DFT (r2SCAN) predicts that the Ca₃Mg₄ (101̄0) surface (space group #176) (film 8.1 angstroms in thickness) has a work function Φ of 2.83 eV. r2SCAN+rVV10 gives ScNbSe₄ (space group #13) a density of 5.24 g/cm3, a formation energy ΔE_cp relative to the most competing phases of 59 meV/atom and an atomization energy per atom of 4.92 eV atom⁻¹. DFT (r2SCAN) predicts that BiAlV₂O₈ (space group #164) has a K/G of 2.98, a longitudinal elastic wave velocity (v_l) of 5.94 km/s, a transverse elastic wave velocity v_t of 2.86 km/s, a v_m of 3.21 km/s, a characteristic Debye temperature Θ of 404 K and a κ_L,min of 1.2 W m⁻¹ K⁻¹. DFT (r2SCAN) gives Mg₅Ga₃ (space group #69) an imaginary part of the interband dielectric function at 3 eV of 8.7 and an imaginary part of the interband dielectric function at 5 eV of 1.5. DFT (r2SCAN) predicts that La₂AlGe₂ (space group #15) has a net magnetization of 0.13 μ_B/atom. DFT (r2SCAN) predicts that ScRhGe (space group #62) has an unscreened plasma energy of the conduction electrons of 2.64 eV, a minimum unscreened ħω_p over polarizations of 2.17 eV, a lowest plasmon energy of 17.46 eV, a solar absorptance of an opaque sample of 49 %, a T_lum (film thickness 10 nm) of 24 % and a bandwidth of hyperbolic dispersion of 0.00 eV. r2SCAN + SOC predicts that holes in the valence band of ordered InAs₀.₂₅P₀.₇₅ (space group #38) (remark: The undoped crystal's own electrons and holes change the coefficient by 10 μV/K or more up to 10¹⁸ per cm³ at 900 K, and the second set's often at heavier doping and lower temperature too. Those values hang on the gap, and on giving electrons and holes the same relaxation time. r2SCAN usually makes a gap too narrow. HSE06 gives these bands a gap of 1.06 eV) has a Seebeck coefficient at 900 K and a carrier concentration of 1e+18 cm⁻³ of 525 μV K⁻¹, a Seebeck coefficient at 900 K and a carrier concentration of 1e+19 cm⁻³ of 466 μV K⁻¹, a Seebeck coefficient at 900 K and a carrier concentration of 1e+20 cm⁻³ of 277 μV K⁻¹ and a Seebeck coefficient at 900 K and a carrier concentration of 1e+21 cm⁻³ of 114 μV K⁻¹. Boltzmann equation in PET-MAD, on a structure that the potential relaxed and DFT didn't gives VPtAl (space group F-43m) (temperature: 300) a MLIP-BTE ⟨κ_lat⟩ at room temperature of 25.26 W m⁻¹ K⁻¹, a lattice thermal conductivity along the most conductive direction at room temperature from the Boltzmann transport equation with a machine-learned potential of 25.26 W m⁻¹ K⁻¹, a lowest directional lattice thermal conductivity at room temperature from the Boltzmann transport equation with a machine-learning interatomic potential of 25.26 W m⁻¹ K⁻¹, a max-to-min anisotropy ratio of the phonon thermal conductivity at room temperature from BTE calculations with a machine-learned force field of 1.00, a κ_L,avg (300 K, isotopically pure, BTE, MLIP) of 25.36 W m⁻¹ K⁻¹ and an average phonon linewidth-to-frequency ratio at room temperature from the Boltzmann transport equation with a machine-learned interatomic potential of 0.77 %. r2SCAN+U+rVV10 predicts that CsCo₂PuCl₈ (space group #155) has an absolute value of the spin moment μ_S at the Co site (SOC included) of 2.55 μB, an absolute value of the spin moment μ_S at the Pu site (SOC included) of 4.55 μB and a net spin moment μ_S from a spin-orbit calculation of 1.12 μB per formula unit. hybrid DFT (HSE06) gives Bi₄MnS₇ (space group #12) a hole effective mass along the heaviest direction of 1.6 m₀, a hole density-of-states effective mass of 1.5 m₀ and a hole effective density of states (Nv) at room temperature of 4.7e+19 per cm³. DFT (r2SCAN) gives MoAs₄ (space group #15) a solar absorptance of an opaque sample of 54 %, a T_lum (film thickness 10 nm) of 26 %, a bandwidth of hyperbolic dispersion of 0.00 eV and an average interband ε₂ between 800 and 2500 nm of 10. DFT (r2SCAN) gives the CsTh₂As₂P (0001) surface (space group #164) an E_surf of 0.39 J/m^2.